According to r2SCAN, the (001) facet of Ni6PdCo2 in C2/m (slab thickness = 21.3 Å) (remark: doubtful: it includes the strain energy of another functional's geometry) has a surface energy γ of 2.68 J m⁻². At the r²SCAN+rVV10 level, SnHg3Te2F6 in P-3m1 shows a principal component of the electric field gradient at the tin site of 3.19 ×10²¹ V/m², an EFG asymmetry parameter η at the Sn site of 0.00, a principal component of the electric field gradient at the tellurium site of -18.3 ×10²¹ V/m², an EFG asymmetry parameter η at the Te site of 0.00, a principal component of the electric field gradient at the fluorine site of 10.6 ×10²¹ V/m² and an EFG asymmetry parameter η at the F site of 0.13.